First-principles data

r2SCAN predicts that barium iridate (P63mc) has an optical absorption per unit volume of a small spherical particle in water between 400 and 700 nm of 1.5 μm²/μm³ and an optical absorption per unit volume of a small spherical particle in water between 700 and 1350 nm of 14 μm²/μm³.